r²SCAN, harmonic, at constant volume gives monoclinic NiS3Y4 (P2/c) a harmonic heat capacity at 298 K by r2SCAN of 186.4 J/(mol K).
r2SCAN predicts that tetragonal AgAl2MgZn (I4mm) has an energy above hull of 116 meV/atom, a cohesive energy of 2.64 eV/atom, a states at Fermi level of 0.39 per eV per atom, an unenhanced Sommerfeld coefficient of 4.55 mJ/(mol K²) and a density of 4.60 g/cm³.
r2SCAN gives rhombohedral Ge2MnRh4 (R-3m) an energy above hull of 6 meV/atom, a cohesive energy of 5.21 eV/atom, a states at Fermi level of 0.32 per eV per atom, an unenhanced Sommerfeld coefficient of 5.25 mJ/(mol K²) and a density of 10 g/cm³.
r²SCAN+rVV10 predicts that orthorhombic GdIS (Pmmn) has a vibrational entropy (50 K) of 25.2 J/(mol K), a vibrational entropy (100 K) of 55.2 J/(mol K), a vibrational entropy (200 K) of 97.5 J/(mol K), a vibrational entropy (298 K) of 125.4 J/(mol K), a vibrational entropy (600 K) of 176.4 J/(mol K) and a vibrational entropy (1000 K) of 214.2 J/(mol K).
PBEsol+DMFT predicts that hexagonal ScTi2Zn6 (P6/mmm) has an electronic heat capacity coefficient γ of 26.361 mJ/(mol K²).
r2SCAN gives orthorhombic Au2Ge4Rh2Sr3 (Immm) an energy above hull of 5 meV/atom, a cohesive energy of 4.30 eV/atom, a states at Fermi level of 0.36 per eV per atom, an unenhanced Sommerfeld coefficient of 9.3 mJ/(mol K²), a density of 7.95 g/cm³ and a formation energy with spin-orbit coupling of -0.799 eV/atom.
r2SCAN gives rhombohedral B3Mo (R-3m) an energy above hull of 2 meV/atom, a cohesive energy of 6.39 eV/atom, a states at Fermi level of 0.11 per eV per atom, an unenhanced Sommerfeld coefficient of 1.00 mJ/(mol K²) and a density of 5.83 g/cm³.
PBEsol+DMFT predicts that cubic AlCo2Cu (Fm-3m) (lattice parameters set to Rh2CuAl values) has an electronic heat capacity coefficient γ of 27.756 mJ/(mol K²).